compound  symmetry  theory  result
CaNiGeN  P4/nmm  DFT (r2SCAN)  ρλ figure of merit along the worst transport axis 46.3 ×10⁻¹⁶ Ω m²
intermetallic La2PdPt2  Immm  DFT (r2SCAN)  ρλ figure of merit along the worst transport axis 23.2 ×10⁻¹⁶ Ω m²
intermetallic Fe3Pt2  Fdd2  DFT (r2SCAN)  ρλ figure of merit along the worst transport axis 20.5 ×10⁻¹⁶ Ω m²; transport spin polarization 90 %
intermetallic Y2RhZn  Amm2  DFT (r2SCAN)  ρλ figure of merit along the worst transport axis 27.7 ×10⁻¹⁶ Ω m²
intermetallic BaMgCu  I4/mmm  DFT (r2SCAN)  ρλ figure of merit along the worst transport axis 28.2 ×10⁻¹⁶ Ω m²
CuAg6  C2/m  DFT (r2SCAN)  ρλ figure of merit along the worst transport axis 9.43 ×10⁻¹⁶ Ω m²
intermetallic SrCa2Pd9  R-3m  DFT (r2SCAN)  ρλ figure of merit along the worst transport axis 30.9 ×10⁻¹⁶ Ω m²
LaPdGaGe2  I-4m2  DFT (r2SCAN)  ρλ figure of merit along the worst transport axis 31.9 ×10⁻¹⁶ Ω m²